DFT results

Compound, Symmetry, Case, Method, Result, measured
In1 Mg2 Rh2, Immm, -, r²SCAN, states at the Fermi level 0.30 per eV per atom, -
Cs1 O8 S2 Sc1, P-3m1, -, r²SCAN+D3(BJ)-ATM, lowest optical phonon at the zone centre (negative if imaginary) -86.97 cm⁻¹; mean electronic relative permittivity 2.506; long-wavelength refractive index (mean over directions) 1.583; birefringence (extraordinary less ordinary index) -0.037, "Cs1 O8 S2 Sc1 (trigonal, anhydrous alum type, P321): refractive index 1.563 (single crystal, at 589 nm, along c)"
MnSeTe, P3m1, "sheet, 3 layers", rVV10, cleavage energy 0.53 J/m², -
AgScHfS4, Imma, at 300 K, r²SCAN, frequency below which heat is carried in 100 nm grains (50%) 42 cm-1; frequency below which heat is carried in 100 nm grains (90%) 196 cm-1, -
B10 Ba4 Br1 F2 Na1 O18, P21/c, -, r²SCAN, nearest neighbours (B–O) 1.35 Å; nearest neighbours (Na–F) 2.26 Å; nearest neighbours (Ba–F) 2.61 Å; nearest neighbours (Ba–O) 2.66 Å; nearest neighbours (Ba–Br) 3.33 Å, -
PbCdSn2TeSe3, C2, -, r²SCAN, energy relative to the Pmmm order -1.021 meV/atom, -
Pd1 Yb1 Zn1, Pnma, -, r²SCAN, bulk modulus 84 GPa, -
Cd1 Li2 Tl1, F-43m, -, PBEsol, bulk modulus 38 GPa, -
CsGdTe2, R-3m, -, HSE06, calculated least direct gap 2.04 eV; calculated band gap with spin-orbit coupling 1.66 eV, -
As2 K2 S6 Sn1, P-3, electron transport, HSE06 + spin-orbit coupling, highest power factor over relaxation time (300 K) 3.1 ×10¹⁰ W/(m K² s); highest power factor over relaxation time (600 K) 8.6 ×10¹⁰ W/(m K² s); highest power factor over relaxation time (900 K) 15 ×10¹⁰ W/(m K² s), -
In2 Ni1 O6 Sn1, R3, at 300 K, r²SCAN+U, cubic forces at classical thermal displacements percent of harmonic 15; four phonon percent of heat carrying phonons scattering 4; tunnelling percent of conductivity 2, -
Cu3 Ni2 Sc1, P6/mmm, -, r²SCAN, resistivity times mean free path along worst axis 13.9 ×10⁻¹⁶ Ω m², -